Simulation summary

sulvanite-type Cu3VSe4(100) covered by cubic SrTiO3(100)
functional: r2SCAN+rVV10
shortest interfacial contact distance: 1.82 Å

Pd9Mg2Sc [P4/mmm]
functional: r2SCAN meta-GGA
CIE L*: 81
CIELAB a* (+ red, − green): -4
CIE b*: -4
chroma C*: 6

Lu on GaP(001)
functional: r2SCAN with HSE06 band edges
remark: this method failed a lab check: a barrier's change between two contacts on one III–V crystal; this method failed a lab check: a barrier's change between two nitrides or other such compounds on Si or Ge
Schottky barrier height for electrons: 0.78 eV
Schottky barrier height for holes: 1.45 eV

Sn3AuTl2S8 [R3m]
functional: r2SCAN+rVV10
spontaneous magnetization: 0.022 T
spin polarisation at the Fermi level: 22 %

helvite (Mn4Be3Si3O12S)
functional: r2SCAN+U
remark: in its own antiferromagnetic order
net magnetization: 0.0 Bohr magnetons per atom

P-3c1 Mg4Ta2O9(0001) on P63/mmc WSe2(0001)
functional: r2SCAN+rVV10
work of separation: 0.43 J/m2
shortest interfacial contact distance: 2.82 Å
interface dipole Δ: 0.00 eV

SrPbZr3O8 [Cm]
functional: DFT (PBEsol)
average volume per atom: 15 Å³/atom

Na2UPuN4 [P2/m]
functional: r2SCAN meta-GGA
spontaneous magnetization: 0.39 T

Mg3N2 [P6_3/mmc], +2% biaxial strain in the (0001) plane
functional: r2SCAN meta-GGA
remark: doubtful
c-axis lattice thermal conductivity at 300 K: 12.40 W m-1 K-1

HfSrSi3O9 [P-6c2], F substituting for O, site 12l at 0.09 0.39 0.12
functional: HSE06 hybrid DFT
(+1/-1) charge transition level above the VBM: 5.22 eV
(+1/-1) charge transition level below the CBM: 1.33 eV

Au2Zr [I4/mmm]
functional: DFT (PBE)
enthalpy of formation: -0.6 eV/atom

InCuPt2 [P4/mmm]
functional: r2SCAN meta-GGA
a-axis plasma energy: 4.6 eV
c-axis plasma frequency: 6.2 eV

OsPtBaO6 [P312]
functional: r2SCAN meta-GGA
magnitude of the Os spin magnetic moment with spin-orbit coupling: 0.79 Bohr magnetons
net spin magnetic moment including spin–orbit interaction: 1.88 μB per formula unit

AlAuS2 (001) surface [C2/c], 8.8 Å film
functional: mTASK
CBM depth below vacuum: 2.6 eV

AlInTl2Se4 [C2]
functional: r2SCAN+rVV10
EFG Vzz (In): 9.05 ×10²¹ V/m²
quadrupole asymmetry parameter for indium: 0.31
unsigned quadrupole coupling constant (QCC) of In: 169 MHz
highest In NQR frequency: 27.9 MHz
EFG Vzz (Al): 1.89 ×10²¹ V/m²
quadrupole asymmetry parameter for aluminum: 0.19

Al3Ag4MgLa2 [P-4m2]
functional: r2SCAN meta-GGA
unsigned quadrupole coupling constant (QCC) of Mg: 4.40 MHz
highest Mg NQR frequency: 1.32 MHz

NpSc3Ag3S8 [R-3m]
functional: r2SCAN meta-GGA
NN Sc–S separation: 2.60 Å
NN Np–S separation: 2.69 Å
NN Ag–S separation: 2.77 Å

Ba2PbO3 [P-1], at 300 K
functional: r2SCAN meta-GGA
median mean free path of heat-carrying phonons: 22 nm
thermal-conductivity-weighted median phonon group velocity: 1.6 km/s
median lifetime of the phonons responsible for heat conduction: 12 ps

NaZrPO5 [C2/c]
functional: r2SCAN meta-GGA
remark: without LO-TO splitting
highest-frequency Γ mode without LO–TO splitting: 1091 1/cm

Sn2BaF6 [C2/c]
functional: HSE06 hybrid DFT
optical dielectric constant: 2.78
refractive index (RI): 1.67
linear birefringence: 0.066
reflectivity below the band gap: 0.063
αe: 14.7 Å³ per formula unit

ringwoodite (Mg2SiO4), (110) surface, terminated by a half-occupied layer of MgO2, with MgSiO2 beneath, from the bulk band edges
functional: HSE06 hybrid DFT
surface ionization energy: 7.1 eV

Ni3MgF8 [R-3m]
functional: r2SCAN+U+rVV10
remark: without LO-TO splitting
highest-frequency Γ mode without LO–TO splitting: 471 1/cm

Rh5YSi2 [Immm]
functional: r2SCAN meta-GGA
plasma frequency ωp: 4.22 eV
rms electron group velocity at EF: 4.39 ×10⁵ m/s
electrical resistivity times electron MFP: 12.8 ×10⁻¹⁶ Ω m²
ħω_p,min: 3.66 eV
largest principal plasma frequency: 4.49 eV
resistivity–mean free path product along the best axis: 11.4 ×10⁻¹⁶ Ω m²

Nb6C5 [P3_112]
functional: r2SCAN meta-GGA
enthalpy of formation: -0.7 eV/atom

K2NbBr6 [P21/c]
functional: r2SCAN+rVV10
electron effective mass along a direction 11° from the reciprocal axis c*: 3.0 m_e
electron effective mass me* along the b direction: 4.4 m_e
electron effective mass at 11° from the a axis: 4.9 m_e

NpAg6Cl12 [R-3]
functional: r2SCAN+U
Ag 4d partial density of states at the Fermi level per eV per Ag atom: 0.35
Np 6d partial density of states at the Fermi level per eV per Np atom: 0.021
Np 5f partial density of states at the Fermi level per eV per Np atom: 0.045
Cl 3p partial density of states at the Fermi level per eV per Cl atom: 0.22

C7H7BrOS [P212121]
functional: r2SCAN + SOC
spin splitting ΔEVB: 4 meV
conduction-band spin splitting: 0.00 meV

Mn2MgNa2O6 [C2/m]
functional: r2SCAN+U
ΔE_hull: 0.0 meV atom⁻¹
calculated density: 3.86 g/cm3

InHg2LiTe4 [I-42m]
functional: r2SCAN+rVV10
calculated density: 6.37 g/cm3
energy above the convex hull of competing phases: 4 meV atom⁻¹
cohesive energy: 2.40 eV/atom

Fe2O5Te [P2_1/c], at 600 K
functional: r2SCAN+U
phonon frequency below which 50% of the heat is carried: 53 1/cm
phonon frequency below which 90% of the heat is carried: 187 1/cm

film of Ruddlesden-Popper Ba2ZrS4(001) on rhombohedral SrZrN2(10-14)
functional: r2SCAN+rVV10 with HSE06 band edges
valence band lineup (Ba2ZrS4 measured from SrZrN2): -0.95 eV
conduction band lineup (Ba2ZrS4 measured from SrZrN2): -0.73 eV

Ti2HfCaO7 [P-1], small hole polaron
functional: r2SCAN meta-GGA
polaron self-trapping energy: 0.81 eV
level energy relative to the VBM (E − E_VBM): 2.24 eV
structural distortion energy ΔE_dist: 1.43 eV